First-principles data

- hexagonal Fe3DyB2 (P6/mmm, #191): PBEsol+SOC (remark: doubtful: a reported test of magnetic order or of stability may not show what is said of it; another spin order may be lower) magnetic moment 7.16 μB per formula unit
- Cs2Bi2Re2O11 (P3): r2SCAN net magnetic moment 0.00 μB per formula unit
- tetragonal MoKO2N (P4mm, #99): r2SCAN magnetic moment per formula unit 0.00 μB
- monoclinic Ta6CoC3S6 (C2/m, #12): r2SCAN net magnetic moment 0.00 μB per formula unit